Computed values

Task: estimate the EV93 result for ordered Cd₀.₃₇₅Hg₀.₂₅Zn₀.₃₇₅S in P3m1, no. 156.
Answer: directionally averaged hole effective mass (harmonic mean) 0.461 m0